Simulation summary

| Formula | Symmetry | Case | Functional | Remark | Magnetization M [μB/atom] |
|---|---|---|---|---|---|
| NiCeC2 | Amm2 | - | vdW-DF-cx | - | 0.0 |
| Fe2Ti3N2 | I4/mmm | - | r²SCAN | - | 0.0 |
| NiTi6Te2 | P-62m | - | r²SCAN | - | 0.0 |
| Pt2Co3Fe3 | Pmm2 | - | WC | - | 1.7 |
| CoAgF4 | P-1 | - | r2SCAN+U | - | 0.0 |
| hematophanite (Fe3Pb4O8Cl) | - | at 12 GPa | WC | - | 0.7 |
| Ni3TlRb2F12 | R-3m | - | r2SCAN+U | - | 0.0 |
| Cr2MnAg2S6 | C2/m | (010)-oriented surface, 5.1 Å film | r²SCAN | doubtful: the run may have ended in a false, metastable or unconverged electronic or spin state | 0.6 |